DFT results

Cd2Hg2STe3 (space group R3m); MACE-MPA-0 (machine-learned potential); conventional cell volume (hexagonal axes): 826.0 Å³; number of formula units Z: 3
orthorhombic titanium orthosilicate (TiSiO4) (space group Pmma); PET-OMAD-S (machine-learned potential); conventional cell volume (Z = 2): 244.9 Å³
tetragonal Cl3Na7O2 (space group I4/mmm); r2SCAN meta-GGA; conventional cell volume (Z = 2): 476.6 Å³
hexagonal tantalum digermanide (TaGe2) (space group P6_222); DFT (PBEsol); conventional cell volume: 142.3 Å³; number of formula units Z: 3
CdO (space group Fm-3m); DFT (PBEsol); conventional cell volume: 104.3 Å³; number of atoms in the cell: 8
cubic Co-Cr-Ga compound Co2CrGa (space group Fm-3m); DFT (PBE); conventional cell volume (16 atoms): 187.4 Å³
Co2In2Cu (space group R3m); MACE-MPA-0 (machine-learned potential); conventional cell volume (hexagonal axes, Z = 3): 236.8 Å³
cubic ClSeY (space group F-43m); r2SCAN meta-GGA; conventional cell volume (Z = 4): 307.4 Å³